Simulation summary

Calculations on orthorhombic barium titanate (BaTiO3) (Amm2) with r²SCAN yield a mh* (∥ a) of 1.2 m0, a m*h,∥c of 2.5 m0 and a mh* (∥ b) of 2.6 m0.
With r²SCAN+rVV10, we obtain for monoclinic RbAuGeS3 (C2/m) a mh* (∥ b) of 0.75 m0, a mh at 11° to [100] of 1.3 m0 and a valence-band hole effective mass at an angle of 11° to the reciprocal axis c* of 2.6 m0.
With r²SCAN+rVV10, we obtain for tetragonal strontium selenide (SrSe3) (P-421m) an ab-plane hole mass of 1.5 m0 and a m*h,∥c of 3.3 m0.
Calculations on Sr3GeS4 (Pmm2) with r²SCAN+rVV10 yield a mh* (∥ a) of 0.40 m0, a m*h,∥c of 0.80 m0 and a mh* (∥ b) of 5.0 m0.
Calculations on monoclinic rubidium silver beryllium bromide (RbAgBeBr4) (P21/m) with r²SCAN+rVV10 yield a mh* (∥ b) of 0.80 m0 and an effective mass of holes at an angle of 2° to [10−1] of 29 m0.
Calculations on triclinic C13H8Cl2N6O2 (P-1) with r²SCAN+rVV10 yield a mh* (2° from b*) of 18 m0 and a m*h,∥c of 22 m0.
With r²SCAN, we obtain for TlFePuO6 (P-31c) an ab-plane hole mass of 2.8 m0 and a m*h,∥c of 31 m0.
Calculations on monoclinic cesium zinc chloride (CsZnCl3) (C2/m) with r²SCAN+rVV10 yield an effective mass of holes at an angle of 12° to [101] of 1.1 m0, a mh* (∥ b) of 3.6 m0 and an effective mass of holes at an angle of 26° to [10−1] of 12 m0.
With r²SCAN+rVV10, we obtain for monoclinic thallium lanthanum bismuth sulfide (Tl3La2BiS6) (C2/m) a valence-band hole effective mass at an angle of 8° to the reciprocal axis c* of 0.46 m0, a mh at 8° to [100] of 0.65 m0 and a mh* (∥ b) of 0.70 m0.
With r²SCAN, we obtain for Ca3GaP3 (Pnma) a mh* (∥ b) of 0.25 m0, a m*h,∥c of 1.2 m0 and a mh* (∥ a) of 1.4 m0.
Calculations on CsAlP2Se4S3 (C2) with r²SCAN+rVV10 yield a mh* (∥ b) of 2.4 m0, a hole effective mass along [10−1] of 3.7 m0 and an effective mass of holes at an angle of 13° to [101] of 8.0 m0.
Calculations on monoclinic C16H16N2O2S2 (C2/c) with r²SCAN+rVV10 yield an effective mass of holes at an angle of 2° to [10−1] of 4.3 m0.